DFT results

C12H14Cl2N4Pd2 (P21/c) was studied in r2SCAN+rVV10, where its electron eff. mass (30° off the (100) normal) equals 5.3 m_0 and its electron effective mass along an axis tilted 6 degrees from [10−1] equals 10 m_0.

CsSb(AsO4)2 (P-3) was studied in r2SCAN, where its ab-plane effective electron mass equals 0.56 m_0 and its effective electron mass in the c direction equals 1.2 m_0.